r2SCAN run on CaCu₃Ga₂ in Cmmm finished: cell volume V = 189.7 Å³, number of formula units Z = 2
optB86b-vdW run on PbGeSe2 in Pmc21 finished: cell volume V = 218.2 Å³, number of atoms in the cell = 8
LDA run on Ca4PdCu3 in Pmm2 finished: cell volume V (Z = 1) = 173.0 Å³
r2SCAN run on Ag₆ZnO₈ in Fm3̄m finished: cell volume V (60 atoms) = 931.8 Å³
r2SCAN run on MgZr₂N in R3̄m finished: cell volume V (hexagonal axes, Z = 3) = 216.5 Å³
r2SCAN+U run on Zn₂MnO₃ in Cc finished: cell volume V = 295.0 Å³, number of atoms in the cell = 24
PBEsol run on SrMnF₆ in P312 finished: cell volume V = 122.0 Å³, number of atoms in the cell = 8
optB88-vdW run on L12 Ni3Fe in Pm-3m finished: cell volume V (4 atoms) = 44.11 Å³
PBEsol run on Ba2UCdO6 in Fm-3m finished: cell volume V (40 atoms) = 635.6 Å³, volume per atom = 15.89 Å³
PBEsol run on Ru2GeSi in P21 finished: cell volume V = 108.0 Å³, number of atoms in the cell = 8, volume per atom = 13.50 Å³
r2SCAN+rVV10 run on Na₂BaPuCl₈ in P2/m finished: cell volume V = 320.3 Å³, number of atoms in the cell = 12
SevenNet-0 (machine-learned potential) run on LuAlB₂O₆ in R3̄ finished: cell volume V (hexagonal axes) = 288.6 Å³, number of atoms in the cell = 30
r2SCAN+rVV10 run on Ni₂(OH)₄·H₂O in P1 finished: cell volume V = 114.4 Å³, number of formula units Z = 1
r2SCAN run on In₃RhGa₂ in Immm finished: cell volume V (Z = 2) = 240.6 Å³
HSEsol run on Ti₂WNi in Immm finished: cell volume V = 112.7 Å³, number of formula units Z = 2
r2SCAN run on Pd₃In in Pm3̄m finished: cell volume V = 63.96 Å³, number of formula units Z = 1, volume per atom = 15.99 Å³
PBEsol run on ScZrBi in P4/nmm finished: cell volume V = 141.6 Å³, number of formula units Z = 2
r2SCAN run on Cr2RhPt in I-4m2 finished: cell volume V (Z = 2) = 112.3 Å³
r2SCAN run on rutile TiO2 in P42/mnm finished: cell volume V (Z = 2) = 62.70 Å³
OFR2 run on PtAlGe in F-43m finished: cell volume V = 206.5 Å³, number of formula units Z = 4
TM run on Hf₃C₂ in P3̄m1 finished: cell volume V = 72.96 Å³, number of atoms in the cell = 5
r2SCAN run on La₂Ni₄GaSn₃ in P4̄m2 finished: cell volume V = 196.4 Å³, number of atoms in the cell = 10
r2SCAN+rVV10 run on ordered InSb₀.₅P₀.₅ in P3m1 finished: cell volume V = 119.6 Å³, number of atoms in the cell = 4, volume per atom = 29.89 Å³
MACE-MPA-0 (machine-learned potential) run on Nb₅B₆ in Cmmm finished: cell volume V = 241.2 Å³, number of formula units Z = 2